Ga1 Pd9 Zr2 (space group P4/mmm) was studied in DFT-r2SCAN, where its ħω_p equals 2.96 eV, its Fermi velocity v<sub>F</sub> (rms) equals 5.20 ×10⁵ m/s, its product of electrical resistivity ρ and carrier mean free path λ equals 31.2 ×10⁻¹⁶ Ω m², its minimum plasma frequency equals 2.72 eV, its largest principal value of ω<sub>p</sub> equals 3.07 eV and its product of bulk resistivity and mean free path (ρ<sub>0λ</sub>) along the optimal axis equals 28.4 ×10⁻¹⁶ Ω m².